Q: What does r²SCAN+rVV10 give for Ag2TaNbTe5 (P-1)?
A: The unit-cell volume is 1842 Å³ and the number of atoms in the cell is 72.

Task: estimate the HISS result for Ag6CdMg5 (Immm).
Answer: volume of the unit cell (24 atoms) 445.1 Å³